| compound | space group | method | result |
|---|---|---|---|
| CaCrO(PO4) | C2/c | r2SCAN+U | mean phonon frequency ⟨ω⟩ for Ca atoms 202 1/cm; mean phonon frequency ⟨ω⟩ for Cr atoms 310 1/cm; mean phonon frequency ⟨ω⟩ for P atoms 639 1/cm; mean phonon frequency ⟨ω⟩ for O atoms 507 1/cm |
| Sc3IrGa5 | P-62m | DFT (r2SCAN) | unscreened Drude plasma energy 3.20 eV; energy of the lowest plasmon mode 15.27 eV; solar absorptivity of the opaque material 48 %; light transmittance τ_v of a 10 nm layer 19 %; spectral width of the hyperbolic regime 0.00 eV; average imaginary part of the interband relative permittivity (800–2500 nm) 28 |
| α-Ta(100) on monoclinic Ag2SiS3(001) | - | r2SCAN+rVV10 | minimum interfacial distance 2.46 Å; dipole potential step across the interface -0.74 eV |
| AgSiYb | P-62m | DFT (r2SCAN) | ε_2 at 3 eV excluding the intraband (Drude) term 14; ε_2 at 5 eV excluding the intraband (Drude) term 7.1 |